Computed values

Q: What does r2SCAN+rVV10 give for PtPdSe2O6 (P-1)?
A: The directional harmonic mean hole mass ⟨1/mh*⟩⁻¹ is 2.608 mₑ, the shear modulus (VRH average) is 13.54 GPa, the polycrystalline Young's modulus (Hill) is 35.10 GPa and the polycrystalline Poisson's ratio ν (Hill average) is 0.296.

Q: What does r2SCAN+U give for manganese dihydrogen diphosphate (C2/c)?
A: The Mn 3d orbital occupancy per atom is 5.1, the mean energy of the filled manganese 3d states measured from the valence band edge is -1.84 eV, the H 1s orbital occupancy per atom is 0.4, the mean energy of the filled hydrogen 1s states measured from the valence band edge is -8.80 eV, the P 3p orbital occupancy per atom is 1.1 and the mean energy of the filled phosphorus 3p states measured from the valence band edge is -6.74 eV.

Q: What does r2SCAN+rVV10 give for C14H8CuF4N4O4 (P-1)?
A: The hydrostatic pressure coefficient of the energy gap is 18.8 meV/GPa, the theoretical bandgap volume deformation potential αV is -0.26 eV, the theoretical slope of the minimum direct gap vs. ln(V/V0) is 1.57 eV and the bulk modulus B is 13.6 GPa.

Task: estimate the r2SCAN+rVV10 result for tetragonal Ga2AsP(001) [zincblende (100)]/cubic gallium arsenide (100), lattice match 2.
Answer: closest atomic contact across the interface 2.44 angstrom and interface dipole potential step 0.04 eV

Task: estimate the GW (G0W0@HSE06) result for CsSbN2 (Fd-3m) (pressure: 4 GPa).
Answer: theoretical smallest direct gap 2.608 eV

Q: What does r2SCAN with HSE06 band edges give for C in an interstitial position in Al7BN8 (Cm)?
A: The transition level ε(+/0) measured from the VBM is 2.59 eV, the transition level ε(+/0) measured down from the CBM is 2.49 eV, the transition level ε(0/−) measured from the VBM is 3.56 eV, the transition level ε(0/−) measured down from the CBM is 1.52 eV, the transition level ε(−/2−) measured from the VBM is 3.93 eV and the transition level ε(−/2−) measured down from the CBM is 1.16 eV.

Q: What does DFT-PBEsol give for Ni6GaAs (P4/mmm)?
A: The frequency of the lowest Γ-point optical mode (negative values denote imaginary frequencies) is 127.0 cm-1.

Task: estimate the DFT (r2SCAN) result for CoCaSi2 (Cmcm).
Answer: atomic volume 16.4 Å3/atom